Simulation summary

1. InAlS3 (P61): r²SCAN Bader volume averaged over In sites 17.3 Å3, Bader volume averaged over Al sites 5.2 Å3, Bader volume averaged over S sites 32.2 Å3
2. Al6La4O15 (C2/c, #15): r²SCAN Bader volume averaged over La sites 19.1 Å3, Bader volume averaged over Al sites 3.5 Å3, Bader volume averaged over O sites 16.0 Å3
3. Ba2Ag5Au12 (R-3m): r²SCAN Bader volume averaged over Ba sites 24.5 Å3, Bader volume averaged over Ag sites 17.1 Å3, Bader volume averaged over Au sites 21.1 Å3
4. Sr2NiB2O6 (C2/m, #12): r²SCAN+U Bader volume averaged over Sr sites 15.6 Å3, Bader volume averaged over Ni sites 8.9 Å3, Bader volume averaged over B sites 1.6 Å3, Bader volume averaged over O sites 13.5 Å3